K1 S3 Tl1 Zr1 (space group #11); r2SCAN+rVV10; net moment per formula unit 0.00 μB
Ce1 Cl6 Cs1 K2 (space group #146); DFT-r2SCAN (remark: another spin order may be lower); magnetic moment 1.0 μB per formula unit
La2CuSi2 (space group Cmcm); DFT-PBEsol; net moment per formula unit 0.00 μB
CoNi (space group Fd-3m); DFT (LDA); net magnetic moment per f.u. 2.21 μB
Cs4 Mn1 S4 Sr1 (space group #23); DFT-PBE; magnetic moment 0.00 μB per formula unit
Ni2Te3O8 (space group C2/c); r2SCAN+U; magnetic moment 0.00 μB per formula unit
Al2 H3 N3 (space group #44); DFT-HSE06; total spin moment 0.00 μB per formula unit
Cu2 V3 W5 (space group #123); DFT-r2SCAN; net magnetic moment 0.00 μB per formula unit